Formula & Space group & System & Theory & Remark & Result \\
\hline
HfMnRu2 & P4/mmm & - & r2SCAN & - & hull distance 16 meV atom⁻¹; energy of cohesion 6.02 eV/atom; DOS at the Fermi level 0.45 per eV per atom; bare Sommerfeld coefficient 4.24 mJ/(mol K²); crystal density 11.87 g/cm³; ΔE$_{f}$ with SOC -0.481 eV/atom \\
orthorhombic Sr$_{4}$GaTaO$_{8}$ & Cmmm, No. 65 & - & r2SCAN & - & isochoric molar heat capacity at 50 K 59 J/(mol K); isochoric molar heat capacity at 100 K 147 J/(mol K); isochoric molar heat capacity at 200 K 244 J/(mol K); isochoric molar heat capacity at 298 K 288 J/(mol K); isochoric molar heat capacity at 600 K 330 J/(mol K); isochoric molar heat capacity at 1000 K 342 J/(mol K) \\
orthorhombic SrMgAl$_{2}$ & Cmcm, No. 63 & - & r2SCAN & - & hull distance 74 meV atom⁻¹; energy of cohesion 2.83 eV/atom; DOS at the Fermi level 0.39 per eV per atom; bare Sommerfeld coefficient 3.68 mJ/(mol K²); crystal density 2.75 g/cm³ \\
ZrInBi & I4/mmm & - & r2SCAN+rVV10 & - & hull distance 94 meV atom⁻¹; energy of cohesion 4.04 eV/atom; DOS at the Fermi level 0.25 per eV per atom; bare Sommerfeld coefficient 1.74 mJ/(mol K²); crystal density 9.00 g/cm³; ΔE$_{f}$ with SOC -0.284 eV/atom \\
tetragonal SrAg$_{4}$ & I4/mmm, No. 139 & - & r2SCAN & - & hull distance 70 meV atom⁻¹; energy of cohesion 2.79 eV/atom; DOS at the Fermi level 0.39 per eV per atom; bare Sommerfeld coefficient 4.55 mJ/(mol K²); crystal density 7.46 g/cm³ \\
monoclinic Ti$_{4}$Mo$_{2}$Al$_{3}$ & C2/m, No. 12 & - & r2SCAN & - & hull distance 117 meV atom⁻¹; energy of cohesion 4.82 eV/atom; DOS at the Fermi level 0.82 per eV per atom; bare Sommerfeld coefficient 17.46 mJ/(mol K²); crystal density 5.36 g/cm³ \\
amorphous W45B32Ta23 & - & - & r2SCAN & a learned potential made the glass & DOS at the Fermi level 0.44 per eV per atom; bare band specific-heat coefficient γ$_{b}$ 1.2 ×10⁻⁴ k_B/K per atom \\
tetragonal Cd$_{3}$SiO$_{5}$ & P4/nmm, No. 129 & - & r2SCAN & - & isochoric molar heat capacity at 50 K 42.3 J/(mol K); isochoric molar heat capacity at 100 K 89.1 J/(mol K); isochoric molar heat capacity at 200 K 144.0 J/(mol K); isochoric molar heat capacity at 298 K 172.8 J/(mol K); isochoric molar heat capacity at 600 K 206.1 J/(mol K); isochoric molar heat capacity at 1000 K 216.9 J/(mol K) \\
K2TlBi & Pbcm & - & r2SCAN+rVV10 & - & hull distance 0.0 meV atom⁻¹; energy of cohesion 2.09 eV/atom; DOS at the Fermi level 0.32 per eV per atom; bare Sommerfeld coefficient 3.00 mJ/(mol K²); crystal density 5.44 g/cm³; ΔE$_{f}$ with SOC -0.432 eV/atom \\
chalcopyrite MgSiP$_{2}$ & - & - & r2SCAN & - & directionally averaged linear coefficient of thermal expansion (CTE) at 300 K 3.170 ppm/K; thermodynamic Grüneisen parameter γ$_{th}$ at 300 K 0.455; constant-pressure heat capacity at 300 K 82.80 J/(mol K); entropy S at T = 298.15 K 86.80 J/(mol K) \\
hexagonal LaC$_{8}$ & P6/mmm, No. 191 & - & r2SCAN & - & hull distance 47 meV atom⁻¹; energy of cohesion 7.28 eV/atom; DOS at the Fermi level 0.16 per eV per atom; bare Sommerfeld coefficient 3.51 mJ/(mol K²); crystal density 3.84 g/cm³ \\
monoclinic La$_{2}$ZnVO$_{6}$ & P2$_{1}$/c, No. 14 & - & r2SCAN+U & - & isochoric molar heat capacity at 50 K 36 J/(mol K); isochoric molar heat capacity at 100 K 94 J/(mol K); isochoric molar heat capacity at 200 K 169 J/(mol K); isochoric molar heat capacity at 298 K 204 J/(mol K); isochoric molar heat capacity at 600 K 236 J/(mol K); isochoric molar heat capacity at 1000 K 244 J/(mol K) \\
monoclinic CoSO$_{4}$·H$_{2}$O & C2/c, No. 15 & - & r2SCAN+U & - & vib. entropy (50 K) 9.0 J/(mol K); vib. entropy (100 K) 33.3 J/(mol K); vib. entropy (200 K) 86.4 J/(mol K); vib. entropy (298 K) 131.4 J/(mol K); vib. entropy (600 K) 237.6 J/(mol K); vib. entropy (1000 K) 332.1 J/(mol K) \\
tetragonal Sc$_{5}$CoNi$_{4}$ & P4/mmm, No. 123 & - & r2SCAN & - & hull distance 5 meV atom⁻¹; energy of cohesion 4.78 eV/atom; DOS at the Fermi level 0.62 per eV per atom; bare Sommerfeld coefficient 14.5 mJ/(mol K²); crystal density 5.52 g/cm³ \\
monoclinic Co$_{2}$Pt & C2/m, No. 12 & - & r2SCAN & - & hull distance 47 meV atom⁻¹; energy of cohesion 5.12 eV/atom; DOS at the Fermi level 0.77 per eV per atom; bare Sommerfeld coefficient 5.43 mJ/(mol K²); crystal density 13.74 g/cm³; ΔE$_{f}$ with SOC -0.071 eV/atom \\
hexagonal ScPdPt & P6$_{3}$/mmc, No. 194 & - & r2SCAN & - & hull distance 27 meV atom⁻¹; energy of cohesion 5.66 eV/atom; DOS at the Fermi level 0.36 per eV per atom; bare Sommerfeld coefficient 2.52 mJ/(mol K²); crystal density 11.74 g/cm³; ΔE$_{f}$ with SOC -1.037 eV/atom \\
cubic V$_{6}$SiP & Pm$\bar{3}$, No. 200 & - & r2SCAN & - & hull distance 6 meV atom⁻¹; energy of cohesion 5.13 eV/atom; DOS at the Fermi level 1.14 per eV per atom; bare Sommerfeld coefficient 21.44 mJ/(mol K²); crystal density 6.06 g/cm³ \\
monoclinic La$_{4}$RuSe$_{3}$ & P2/c, No. 13 & - & r2SCAN+rVV10 & - & hull distance 18 meV atom⁻¹; energy of cohesion 5.71 eV/atom; DOS at the Fermi level 0.56 per eV per atom; bare Sommerfeld coefficient 10.56 mJ/(mol K²); crystal density 6.53 g/cm³ \\
orthorhombic ZrIrFe & Imma, No. 74 & - & PBEsol+DMFT & - & linear specific heat coefficient γ 39.36 mJ/(mol K²) \\
BaMn2C2 & I4/mmm & - & PBEsol+DMFT & - & linear specific heat coefficient γ 30.655 mJ/(mol K²) \\
Sc2ZrPd4Ge4 & Immm & - & r2SCAN & - & hull distance 24 meV atom⁻¹; energy of cohesion 4.99 eV/atom; DOS at the Fermi level 0.60 per eV per atom; bare Sommerfeld coefficient 15.5 mJ/(mol K²); crystal density 7.97 g/cm³ \\
tetragonal Co$_{8}$Ge & I4/mmm, No. 139 & - & PBEsol+DMFT & - & linear specific heat coefficient γ 147.06 mJ/(mol K²) \\
monoclinic Co$_{2}$Pt$_{2}$Ni$_{3}$ & C2/m, No. 12 & +1.6% strain applied along the [010] axis & PBEsol+DMFT & - & linear specific heat coefficient γ 108.15 mJ/(mol K²) \\
monoclinic Ba$_{4}$IrPt & C2/c, No. 15 & - & r2SCAN+rVV10 & - & hull distance 84 meV atom⁻¹; energy of cohesion 4.14 eV/atom; DOS at the Fermi level 0.65 per eV per atom; bare Sommerfeld coefficient 9.18 mJ/(mol K²); crystal density 6.16 g/cm³; ΔE$_{f}$ with SOC -0.320 eV/atom \\
tetragonal Sr$_{2}$Pt$_{4}$Sn$_{3}$Bi & P$\bar{4}$m2, No. 115 & - & r2SCAN & - & hull distance 32 meV atom⁻¹; energy of cohesion 4.62 eV/atom; DOS at the Fermi level 0.45 per eV per atom; bare Sommerfeld coefficient 10.7 mJ/(mol K²); crystal density 10.58 g/cm³; ΔE$_{f}$ with SOC -0.734 eV/atom \\
orthorhombic Sc$_{2}$ZrPd$_{3}$ & Cmmm, No. 65 & - & r2SCAN & - & hull distance 39 meV atom⁻¹; energy of cohesion 5.13 eV/atom; DOS at the Fermi level 0.81 per eV per atom; bare Sommerfeld coefficient 11.40 mJ/(mol K²); crystal density 7.63 g/cm³ \\
AgIn in which Pt and Ga respectively replace 3 of 10 Ag and 1 of 10 In atoms & - & - & r2SCAN & it fails the test of stability & relative formation volume -6.27 %; formation enthalpy ΔH$_{f}$ -0.1880 eV/atom; energy above competing phases 0.1170 eV/atom \\
CaCrNiP2 & F222 & - & PBEsol+DMFT & - & linear specific heat coefficient γ 8.890 mJ/(mol K²) \\
orthorhombic Pd$_{6}$Au$_{5}$Ga & Immm, No. 71 & - & r2SCAN & - & hull distance 0.0 meV atom⁻¹; energy of cohesion 3.96 eV/atom; DOS at the Fermi level 0.26 per eV per atom; bare Sommerfeld coefficient 7.3 mJ/(mol K²); crystal density 14.67 g/cm³; ΔE$_{f}$ with SOC -0.247 eV/atom \\
orthorhombic CsCoS$_{2}$ & Immm, No. 71 & - & PBEsol+DMFT & - & linear specific heat coefficient γ 22.940 mJ/(mol K²) \\
tetragonal Y$_{2}$CoGa$_{8}$ & P4/mmm, No. 123 & - & r2SCAN & - & isochoric molar heat capacity at 50 K 94 J/(mol K); isochoric molar heat capacity at 100 K 190 J/(mol K); isochoric molar heat capacity at 200 K 248 J/(mol K); isochoric molar heat capacity at 298 K 262 J/(mol K); isochoric molar heat capacity at 600 K 271 J/(mol K); isochoric molar heat capacity at 1000 K 273 J/(mol K) \\
trigonal Ta$_{4}$Ti$_{2}$C$_{3}$ & P31m, No. 157 & - & PBEsol+DMFT & - & linear specific heat coefficient γ 18.900 mJ/(mol K²) \\